First-principles data

1. Pt(HF2)F4 (C2/m): r²SCAN+rVV10 Pt 5d orbital occupancy per atom 7.0, mean energy of the filled platinum 5d states measured from the valence band edge -4.38 eV, H 1s orbital occupancy per atom 0.3, mean energy of the filled hydrogen 1s states measured from the valence band edge -8.35 eV, F 2p orbital occupancy per atom 5.4, mean energy of the filled fluorine 2p states measured from the valence band edge -3.40 eV
2. Co2GaGe (Fm-3m), +1.5% biaxial strain in the (001) plane: MACE-MPA-0 (machine-learned potential) lowest optical-branch frequency at the BZ center (negative for an imaginary mode) 148.2 cm-1
3. KGaGeO₄ (I4̄): PBEsol+D3(BJ) conduction-band effective mass 0.45 m0
4. PbSnO₃–CaSnO₃ heterointerface grown on PrScO₃(001): a dielectric-dependent hybrid + spin-orbit coupling VBO (PbSnO₃ − CaSnO₃) 1.327 eV, calculated Eg(PbSnO₃) 3.028 eV, calculated Eg(CaSnO₃) 4.611 eV
5. AuGaO2 (P63/mmc): r2SCAN meta-GGA bulk modulus 179 GPa
6. Fr₂Li₂SiO₄ (P1̄): r2SCAN meta-GGA electron effective mass at 20° from [110] 0.33 m0, electron effective mass me* at 18° from c 0.42 m0, electron effective mass at 16° from [11̄0] 0.48 m0
7. TaON (C2/m), free holes: r²SCAN + spin-orbit coupling thermoelectric power at 600 K and a carrier density of 1e+18 cm⁻³ 769 μV/K, thermoelectric power at 600 K and a carrier density of 1e+19 cm⁻³ 571 μV/K, thermoelectric power at 600 K and a carrier density of 1e+20 cm⁻³ 373 μV/K, thermoelectric power at 600 K and a carrier density of 1e+21 cm⁻³ 176 μV/K
8. TaB (Cmcm): HSE06 + spin-orbit coupling 300 K thermoelectric power (TEP) without doping -13 μV/K, 600 K thermoelectric power (TEP) without doping -24 μV/K, 900 K thermoelectric power (TEP) without doping -33 μV/K
9. monoclinic Al₂O₃(100) with a cubic Pd₃Sn(100) overlayer: r²SCAN+rVV10 (remark: this method failed a lab check: work of separation) work of separation (WoS) 0.90 J/m²
10. Y₂Cu₂Ag (Cmmm): r2SCAN meta-GGA Y 4d orbital occupancy per atom 2.2, yttrium 4d band centre (filled states only, Fermi level at zero) -2.13 eV, Cu 3d orbital occupancy per atom 9.7, copper 3d band centre (filled states only, Fermi level at zero) -3.44 eV, Ag 4d orbital occupancy per atom 9.8, silver 4d band centre (filled states only, Fermi level at zero) -5.07 eV
11. P-4m2 CdZnTe2(001) [zincblende (100)] on F-43m AlSb(100), fit 2: r²SCAN+rVV10 with dielectric-dependent hybrid r²SCAN band edges (remark: not checked against measurements) VBO (CdZnTe₂ − AlSb) -0.17 eV, CBO (CdZnTe₂ − AlSb) -0.04 eV
12. Sr2AlInSn3 (C2/m), 2 + 2 superlattice: r2SCAN meta-GGA N(E) within ~0.4 eV of EF 0.371 states/eV per atom
13. LaPdP (I41md): r2SCAN meta-GGA average Bader volume of La 21.2 Å³, average Bader volume of Pd 20.9 Å³, average Bader volume of P 21.7 Å³
14. TlP5 (Pmc21): HSE06 + spin-orbit coupling 900 K thermoelectric power (TEP) without doping -258 μV/K
15. CuAlSe₂ (P4₂/m): r²SCAN+D3(BJ) E − E(I4̄2d) 148.7 meV per atom
16. FeCoAl (P3m1): DFT-LDA E_form -0.39 eV atom⁻¹
17. CsBaVS₄ (Pnma): r²SCAN+rVV10 volume 28.9 Å³ per atom
18. CoIr₂S₅ (Pmn2₁): r²SCAN+rVV10 magnetization M 0.00 μB per atom
19. B (Pnnm), electrons: r²SCAN + spin-orbit coupling maximum S²σ/τ at 300 K 19 ×10¹⁰ W/(m K² s), maximum S²σ/τ at 600 K 47 ×10¹⁰ W/(m K² s), maximum S²σ/τ at 900 K 72 ×10¹⁰ W/(m K² s)
20. Ba6PtAgAu2 (R3): r2SCAN meta-GGA plasma frequency 1.85 eV, rms band velocity at the Fermi level 2.94 ×10⁵ m/s, ρ0 × λ 45.9 ×10⁻¹⁶ Ω m², lowest free-carrier plasma energy 1.69 eV, maximum plasma energy ħω_p 2.14 eV, ρλ product along the best axis 38.0 ×10⁻¹⁶ Ω m²
21. CsAlSi (P4/nmm): r²SCAN+rVV10 volume 28.0 Å³ per atom
22. P21/m HfS3(001) on I-42m Cu2ZnSiTe4(001): r²SCAN+rVV10 work of separation (WoS) 0.34 J/m², minimum atom–atom distance between film and substrate 2.28 Å, interface dipole potential 0.24 eV
23. CsKCuBrCl₆ (P4/nmm): DFT (PBEsol) hole effective mass (harmonic mean over directions) 0.410 m0, E − E(I4̄m2 ordering) -1.820 meV per atom
24. NaCaMnBr₆ (P312): r²SCAN+U+rVV10 Mn 3d orbital occupancy per atom 5.1, manganese 3d band centre (filled states only, Fermi level at zero) -3.84 eV, Br 4p orbital occupancy per atom 5.6, bromine 4p band centre (filled states only, Fermi level at zero) -1.71 eV